First-principles data

1. MoP₂ (Pm, monoclinic): PBEsol unit cell volume (12 atoms) 191.6 Å³
2. Ag₂LiO₆ (P321, trigonal): SevenNet-0 (machine-learned potential) (remark: doubtful: it relaxed to a cell whose proportions differ from the given one's by over 8%) unit cell volume 94.94 Å³, number of formula units Z 1
3. SnSrBaO₄ (Cmcm, orthorhombic): rigid-ion Morse (force field) unit cell volume 440.1 Å³, number of atoms in the cell 28, volume per atom 15.72 Å³
4. AlSb (P6₃/mmc, hexagonal): PBEsol cell volume (Z = 2) 92.54 Å³, volume per atom 23.13 Å³
5. Sn₄MnTeSe₄ (I4/m, tetragonal): PBEsol volume of the conventional unit cell 517.1 Å³, number of formula units Z 2, volume per atom 25.86 Å³
6. ordered Hf₂Fe₂AuRhAl₀.₅In₁.₅ (Fmm2, orthorhombic): PET-OMat-S (machine-learned potential) unit cell volume 1056 Å³, number of atoms in the cell 64, volume per atom 16.49 Å³
7. β-Ga2Se3 (Cc): PET-OMat-S (machine-learned potential) unit-cell volume 524.5 Å³, number of formula units Z 4
8. pyrite-type PtSb₂: WC conventional cell volume 276.7 Å³, number of formula units Z 4
9. AlNb₃C₂ (P6₃/mmc, hexagonal): r2SCAN unit cell volume (Z = 2) 161.3 Å³
10. Ga₂CuSc (Cmcm, orthorhombic): PBEsol unit cell volume 249.3 Å³, number of atoms in the cell 16
11. Ba₃VO₆B (P2₁/c, monoclinic): r²SCAN+U volume of the conventional unit cell (44 atoms) 720.3 Å³, volume per atom 16.37 Å³
12. Ba4Zn2Al (R-3m): MACE-MPA-0 (machine-learned potential) volume of the unit cell (hexagonal axes) 826.5 Å³, number of formula units Z 3, volume per atom 39.36 Å³